| Compound | Space group | Functional | Result |
|---|---|---|---|
| La₂PtAu | R-3m, no. 166 | r2SCAN+SOC | cell volume (hexagonal axes) 342.0 Å³; number of formula units Z 3; volume per atom 28.50 Å³ |
| AlB₂PAs₂ | Imm2, no. 44 | HSE | cell volume 188.1 Å³; number of formula units Z 2; volume per atom 15.67 Å³ |